WTiSi4 (P-1) by MACE-MPA-0 (machine-learned potential) -> unit cell volume 81.39 Å³, number of atoms in the cell 6, volume per atom 13.57 Å³